Simulation summary

## orthorhombic bismuth orthoniobate
DFT (r2SCAN) results
averaged Bi self-IFC: 215 N/m
averaged Nb self-IFC: 485 N/m
averaged O self-IFC: 197 N/m

## monoclinic GaAlO₃
DFT (r2SCAN) results
averaged Ga self-IFC: 396 N/m
averaged Al self-IFC: 305 N/m
averaged O self-IFC: 289 N/m